Computed values

At the r2SCAN+rVV10 level, In$_{2}$SiTe$_{5}$ in C222$_{1}$ shows a unit-cell volume of 1116 Å³ and a number of atoms in the cell of 32.
According to r²SCAN, Mn$_{4}$Pd$_{5}$Cu in Pmmm has a unit cell volume of 144.3 Å³ and a number of atoms in the cell of 10.
According to GFN1-xTB (tight binding), R8 germanium has a unit cell volume (hexagonal axes) of 538.2 Å³, a number of atoms in the cell of 24 and a volume per atom of 22.42 Å³.
At the PET-MAD-S 1.6 (machine-learned potential) level, TiInSn in Cmcm shows a volume of the unit cell of 248.8 Å³, a number of formula units Z of 4 and a volume per atom of 20.73 Å³.
At the r2SCAN+rVV10 level, Ag3HgI3 in C2/m shows a cell volume V of 977.8 Å³, a number of atoms in the cell of 28 and a volume per atom of 34.92 Å³.
According to rigid-ion Morse (force field), Ba$_{3}$ZrTi$_{2}$O$_{9}$ in Pmm2 (remark: doubtful) has a unit cell volume (15 atoms) of 203.0 Å³.
At the PET-OMat-S (machine-learned potential) level, La$_{2}$Al in Pnma shows a unit cell volume (Z = 4) of 369.0 Å³.
According to HSE, Ta$_{2}$Si$_{2}$O$_{7}$ in Cmc2$_{1}$ has a unit cell volume (Z = 4) of 561.4 Å³.